LiFe3Cl8 (C2/m, monoclinic) by r²SCAN+U+rVV10 → maximum spin moment within an atomic sphere 4.06 μB